Computed values

Q: What does hybrid DFT (HSE06) give for trigonal Cs₃Li₂YBr₉ (space group No. 164)?
A: The calculated energy gap for one spin direction is 5.45 eV.

Task: estimate the hybrid DFT (HSE06) result for rhombohedral Ba₂Cu₂FeO₆ (space group No. 166).
Answer: calculated energy gap for one spin direction 3.80 eV

Q: What does hybrid DFT (HSE06) give for monoclinic Ag₂CoCr₂S₆ (space group No. 12)?
A: The calculated energy gap for one spin direction is 2.26 eV.

Q: What does hybrid DFT (HSE06) give for orthorhombic CuNi₃Sn₂S₈ (space group No. 44)?
A: The calculated energy gap for one spin direction is 1.41 eV.